## Bi2SrKO6 in I-42m, tetragonal
r²SCAN results
net moment: 0.00 μB/formula unit

## Al4Be15O21 in Cm, monoclinic
HSE06 results
net magnetic moment: 0.00 μB per formula unit

## CsCl-type TbTe
PBE results
remark: 4f moments left out
magnetic moment: 0.5 μB/formula unit

## Co4Mn3WP4 in Pm, monoclinic
r²SCAN results
remark: another spin order may be lower
magnetic moment: 10.93 μB/formula unit

## MnNaO2 in Pmmn, orthorhombic
PBE results
total magnetic moment: 0.00 μB per formula unit

## ReNiCl6 in Fdd2, orthorhombic
r²SCAN+rVV10 results
net moment per formula unit: 1.00 μB

## Hg8Te7Se in F-43m, cubic
r²SCAN+rVV10 results
magnetic moment: 0.00 μB/formula unit

## HgPd2Hf2 in P4/mbm, tetragonal
r²SCAN results
total magnetic moment: 0.00 μB per formula unit

## Cs2MgI2Br2 in I4/mmm
r²SCAN results
total magnetic moment: 0.00 μB per formula unit

## Cu2AgInCo in Cmcm, orthorhombic
r²SCAN results
remark: another spin order may be lower
total spin moment: 1.83 μB/formula unit

## Au5Ge3F in P1, triclinic
r²SCAN results
total magnetic moment: 0.00 μB per formula unit

## BiNi2Y4Ca in I4/mcm, tetragonal
r²SCAN results
total spin moment per formula unit: 0.00 μB

## KPt2ZnGa2 in P4/nmm
r²SCAN+rVV10 results
magnetic moment per formula unit: 0.00 μB

## InCs4I5 in I4, tetragonal
r²SCAN+rVV10 results
total magnetic moment per formula unit: 0.00 μ_B

## PbAgNa2 in Cmcm, orthorhombic
r²SCAN results
net magnetic moment: 0.00 μB/formula unit

## BaCr2O5 in Pmmn
r²SCAN results
total magnetic moment: 0.00 μB/formula unit

## W3Bi2Sr2SiO16 in P-4, tetragonal
r²SCAN+rVV10 results
total spin moment per formula unit: 0.00 μB

## SrGeTe2 in R-3m, rhombohedral
r²SCAN+rVV10 results
magnetic moment per formula unit: 0.00 μB

## Mo8EuCa8Sr7Ba8O48 in P1, triclinic
HSEsol results
remark: the magnetic order is undecided
net magnetic moment: 7.00 μB/formula unit

## Ti2YCsO6 in P4/mmm, tetragonal
r²SCAN+rVV10 results
magnetic moment per formula unit: 0.00 μB

## Dy-211 (CuDy2BaO5)
PBE results
remark: in its own antiferromagnetic order; 4f moments left out
total magnetic moment: 0.00 μB per formula unit

## LuMgTiH7 in P-1
r²SCAN+rVV10 results
total spin moment: 0.18 μB per formula unit

## La2Mn2O3Se2 in I4/mmm
HSE06 results
magnetic moment per formula unit: 0.00 μB

## Zn3Co2Ca in P6/mmm, hexagonal
r²SCAN results
total magnetic moment: 0.00 μB per formula unit